[DFT-r2SCAN] PdHf18Sn5O48 (space group C2, No. 5): total spin moment = 0.00 μB per formula unit
[r2SCAN+U] AgCuPO4 (space group I-4): net magnetic moment per f.u. = 0.00 μ_B